* tetragonal CeCoGeH [P4/nmm]: HSE06 (remark: doubtful: it includes the strain energy of another functional's geometry) energy of formation -0.57 eV/atom
* TaHSe2 [R3m]: r2SCAN+rVV10 energy of formation -0.86 eV/atom
* monoclinic BF<sub>5</sub>In<sub>2</sub> [Cm]: r2SCAN+rVV10 energy of formation -2.49 eV/atom
* Ta3V5Ru16ZnSi7 [I-4m2]: r²SCAN energy of formation -0.62 eV/atom
* BaRu2AsP [I4mm]: LDA energy of formation -0.83 eV/atom
* monoclinic Ba<sub>2</sub>Hf<sub>2</sub>O<sub>8</sub>Zr [C2/m]: PBEsol energy of formation -3.43 eV/atom
* La2ZnO4 [Pnma]: r2SCANh energy of formation -3.09 eV/atom
* BaSrMg2Co2Ga4 [P4/mmm], 1 + 1 superlattice: HSE06 (remark: doubtful: it includes the strain energy of another functional's geometry) energy of formation -0.16 eV/atom
* monoclinic Ag<sub>4</sub>La<sub>3</sub>Pd<sub>2</sub> [C2/m]: r²SCAN energy of formation -0.48 eV/atom
* orthorhombic ordered Sn<sub>0.375</sub>Ge<sub>0.625</sub> [Pmm2]: OFR2 energy of formation 0.05 eV/atom
* rhombohedral O<sub>7</sub>Pb<sub>3</sub>Sn<sub>2</sub> [R-3c]: LDA (remark: doubtful: it includes the strain energy of another functional's geometry) energy of formation -1.53 eV/atom
* YIn2N3 [P3m1]: r²SCAN energy of formation -0.69 eV/atom